Computed values

formula & symmetry & method & result \\
\hline
CaLaAu$_{10}$ & Pmmm, No. 47 & DFT-r2SCAN & unscreened Drude plasma energy 5.12 eV; lowest principal unscreened plasma frequency 3.77 eV; lowest plasmon frequency 22.14 eV; quasi-static Q$_{LSPR}$ (−ε$_1$/ε$_2$) at 633 nm 0.77; fraction of incident sunlight absorbed by an opaque specimen 34 %; VLT (10 nm film) 42 % \\
MgPd4PtSb & P4/mmm & DFT-r2SCAN & unscreened Drude plasma energy 4.72 eV; lowest principal unscreened plasma frequency 4.27 eV; quasi-static Q$_{LSPR}$ (−ε$_1$/ε$_2$) at 633 nm 0.29; fraction of incident sunlight absorbed by an opaque specimen 37 %; VLT (10 nm film) 21 %; hyperbolic bandwidth 0.00 eV \\
CaZnAl2 & Cmcm & DFT-r2SCAN & unscreened Drude plasma energy 4.01 eV; lowest principal unscreened plasma frequency 2.72 eV; lowest plasmon frequency 13.22 eV; quasi-static Q$_{LSPR}$ (−ε$_1$/ε$_2$) at 633 nm 0.08; fraction of incident sunlight absorbed by an opaque specimen 38 %; VLT (10 nm film) 17 % \\
Pd$_2$PtAu$_9$ & P4/mmm, No. 123 & DFT-r2SCAN & unscreened Drude plasma energy 6.94 eV; lowest plasmon frequency 21.43 eV; quasi-static Q$_{LSPR}$ (−ε$_1$/ε$_2$) at 633 nm 0.49; fraction of incident sunlight absorbed by an opaque specimen 34 %; VLT (10 nm film) 32 %; hyperbolic bandwidth 0.00 eV \\
Pd$_8$Si$_2$Te & C2/m, No. 12 & DFT-r2SCAN & unscreened Drude plasma energy 4.55 eV; lowest principal unscreened plasma frequency 3.82 eV; lowest plasmon frequency 16.67 eV; quasi-static Q$_{LSPR}$ (−ε$_1$/ε$_2$) at 633 nm 0.24; fraction of incident sunlight absorbed by an opaque specimen 39 %; VLT (10 nm film) 28 % \\
BaZnGa$_3$ & I4mm, No. 107 & DFT-r2SCAN & unscreened Drude plasma energy 5.49 eV; lowest principal unscreened plasma frequency 4.32 eV; lowest plasmon frequency 11.52 eV; quasi-static Q$_{LSPR}$ (−ε$_1$/ε$_2$) at 633 nm 0.17; fraction of incident sunlight absorbed by an opaque specimen 39 %; VLT (10 nm film) 23 % \\
Hf$_3$Zr$_3$CuSb$_2$ & P-62m, No. 189 & DFT-r2SCAN & unscreened Drude plasma energy 2.89 eV; lowest principal unscreened plasma frequency 1.85 eV; lowest plasmon frequency 17.57 eV; fraction of incident sunlight absorbed by an opaque specimen 47 %; VLT (10 nm film) 24 %; hyperbolic bandwidth 0.00 eV \\
NaPt2Ga2 & P4/mbm & DFT-r2SCAN & unscreened Drude plasma energy 5.52 eV; lowest principal unscreened plasma frequency 5.32 eV; lowest plasmon frequency 14.52 eV; quasi-static Q$_{LSPR}$ (−ε$_1$/ε$_2$) at 633 nm 0.43; fraction of incident sunlight absorbed by an opaque specimen 40 % \\
Pd6AgZn5 & Immm & DFT-r2SCAN & unscreened Drude plasma energy 6.53 eV; lowest principal unscreened plasma frequency 5.57 eV; quasi-static Q$_{LSPR}$ (−ε$_1$/ε$_2$) at 633 nm 0.49; fraction of incident sunlight absorbed by an opaque specimen 33 %; VLT (10 nm film) 34 %; hyperbolic bandwidth 0.00 eV \\
YCu$_4$P$_3$ & P4/nmm, No. 129 & DFT-r2SCAN & unscreened Drude plasma energy 3.04 eV; lowest principal unscreened plasma frequency 2.67 eV; lowest plasmon frequency 17.99 eV; fraction of incident sunlight absorbed by an opaque specimen 52 %; VLT (10 nm film) 22 %; hyperbolic bandwidth 0.00 eV \\
HoPtGe$_2$ & Immm, No. 71 & DFT-r2SCAN & unscreened Drude plasma energy 3.49 eV; lowest principal unscreened plasma frequency 2.46 eV; lowest plasmon frequency 16.80 eV; fraction of incident sunlight absorbed by an opaque specimen 49 %; VLT (10 nm film) 24 %; hyperbolic bandwidth 0.00 eV \\
Ce$_2$Sc$_2$Si$_2$C & I4/mmm, No. 139 & DFT-r2SCAN & unscreened Drude plasma energy 1.26 eV; lowest principal unscreened plasma frequency 1.16 eV; lowest plasmon frequency 13.86 eV; fraction of incident sunlight absorbed by an opaque specimen 55 %; VLT (10 nm film) 31 %; hyperbolic bandwidth 0.00 eV \\